First-principles data

[r2SCAN+rVV10] ZrS2/SnSe heterobilayer (remark: unreliable, as it has next to no gap): binding energy Eb = 19.22 meV/Å², interlayer distance = 3.192 Å, interface dipole Δ = 0.614 eV
[r2SCAN+rVV10] WTe2/PtSTe heterobilayer: binding energy Eb = 15.7 meV/Å², interlayer distance = 3.90 Å, interface dipole Δ = -0.0244 eV
[r2SCAN+rVV10] WTeSe/ZrSe2 heterobilayer: binding energy Eb = 15.67 meV/Å², interlayer distance = 3.441 Å, interface dipole Δ = -0.105 eV
[r2SCAN+rVV10] GaSe/MgPSe3 heterobilayer: binding energy Eb = 11.80 meV/Å², interlayer distance = 3.608 Å, interface dipole Δ = 0.017 eV